According to r2SCAN+rVV10, Ge3SeS5 in No. 157 has a cell volume V of 183.3 Å³ and a number of formula units Z of 1. At the r2SCAN+rVV10 level, MgFeO2(OH)2 in No. 1 shows a cell volume V (Z = 1) of 64.24 Å³ and a volume per atom of 8.030 Å³. At the DFT-PBEsol level, GeSb2Te4 (GST-124) in No. 166 shows a cell volume V (hexagonal axes) of 606.1 Å³, a number of atoms in the cell of 21 and a volume per atom of 28.86 Å³. According to rev-vdW-DF2, Al4P3 in R-3m has a cell volume V (hexagonal axes, Z = 3) of 357.7 Å³. At the DFT-PBE level, YSi2NbO8 in No. 82 shows a cell volume V of 245.1 Å³ and a number of atoms in the cell of 24. At the DFT (LDA) level, HfSnO4 in No. 65 shows a cell volume V (12 atoms) of 146.1 Å³. At the DFT-PBEsol level, ErNbAl4 in No. 216 shows a cell volume V of 417.8 Å³ and a number of formula units Z of 4. At the DFT-r2SCAN level, RbCdGe in P21/c shows a cell volume V (12 atoms) of 363.7 Å³. According to rVV10, C29H23OP in Cc has a cell volume V (Z = 4) of 2163 Å³. According to DFT-r2SCAN, Ge5S3Se2 in No. 166 has a cell volume V (hexagonal axes) of 619.0 Å³ and a number of atoms in the cell of 30. According to DFT-PBEsol, Mg2ZrMoN4 in No. 10 has a cell volume V of 83.77 Å³ and a number of atoms in the cell of 8. According to DFT-r2SCAN, Rh2Zn2Si in No. 127 has a cell volume V of 145.3 Å³, a number of atoms in the cell of 10 and a volume per atom of 14.53 Å³. According to optB88-vdW, CsHgBr3 in No. 221 has a cell volume V of 176.5 Å³ and a number of atoms in the cell of 5. According to DFT-PBEsol, TiPtPd2 in No. 123 has a cell volume V (4 atoms) of 58.27 Å³. According to rev-vdW-DF2, Al6Te7Se in No. 6 has a cell volume V of 371.2 Å³, a number of formula units Z of 1 and a volume per atom of 26.51 Å³. According to PET-OMAD-S+D3(BJ) (machine-learned potential), Bi4TeSe2 in No. 12 has a cell volume V of 408.9 Å³ and a number of atoms in the cell of 14. At the PET-OMAD-S (machine-learned potential) level, MoCuPt in I4mm shows a cell volume V (Z = 2) of 83.03 Å³. At the DFT-PBE level, YCu2BS4 in No. 121 shows a cell volume V of 265.6 Å³ and a number of atoms in the cell of 16. According to DFT-r2SCAN, MgAl2Te4 in No. 164 has a cell volume V (Z = 1) of 223.6 Å³. According to PET-OMAD-S (machine-learned potential), PbBiO2Br in I4mm has a cell volume V (Z = 2) of 200.9 Å³. At the DFT (LDA) level, Cd5HgS2Se4 in No. 156 shows a cell volume V (Z = 1) of 316.6 Å³ and a volume per atom of 26.38 Å³. According to PET-MAD-S 1.6 (machine-learned potential), Ti2ZnGa3 in R-3m has a cell volume V (hexagonal axes, 18 atoms) of 272.4 Å³. At the DFT-r2SCAN level, InMo6O6 in No. 162 shows a cell volume V (Z = 1) of 191.8 Å³. At the DFT-r2SCAN level, fcc elemental iron shows a cell volume V (4 atoms) of 48.56 Å³.